Q: What does the RPA on formation and cohesion (on r²SCAN's orbitals) give for PbCl2-type BaBrCl?
A: The compound formation energy from RPA total energies is -2.71 eV/atom and the E_coh (RPA) is 4.09 eV/atom.

Task: estimate the the RPA on formation and cohesion (on r²SCAN's orbitals) result for BaO₇Sr₂Ti₂ (I4/mmm) (remark: from hcp Ti).
Answer: compound formation energy from RPA total energies -3.342 eV/atom

Task: estimate the the RPA on formation and cohesion (on r²SCAN's orbitals) result for CaNaP (F4̄3m).
Answer: compound formation energy from RPA total energies -0.96 eV/atom and E_coh (RPA) 2.93 eV/atom

Q: What does the RPA on formation and cohesion (on r²SCAN's orbitals) give for Sc2TiPt3 (Immm) (remark: from hcp Ti)?
A: The compound formation energy from RPA total energies is -1.15 eV/atom.

Task: estimate the the RPA on formation and cohesion (on r²SCAN's orbitals) result for BC3N (R3m).
Answer: compound formation energy from RPA total energies -0.42 eV/atom and E_coh (RPA) 6.76 eV/atom

Task: estimate the the RPA on formation and cohesion (on r²SCAN's orbitals) result for Ag3RuS8 (R-3).
Answer: compound formation energy from RPA total energies -0.14 eV/atom and E_coh (RPA) 3.19 eV/atom

Q: What does the RPA on formation and cohesion (on r²SCAN's orbitals) give for Al3BC3 (Pnma)?
A: The compound formation energy from RPA total energies is -0.28 eV/atom and the E_coh (RPA) is 5.51 eV/atom.

Task: estimate the the RPA on formation and cohesion (on r²SCAN's orbitals) result for BaBe₂N₂ (I4/mcm).
Answer: compound formation energy from RPA total energies -1.13 eV/atom and E_coh (RPA) 4.67 eV/atom